Simulation summary

Q: What does TPSS give for Ag4Br2I3Cl3 (Cm) (remark: doubtful: it includes the strain energy of another functional's geometry)?
A: The E_mix (ref. Ag2BrCl3 and Ag2BrI3, both Pm) is -6.749 meV per atom.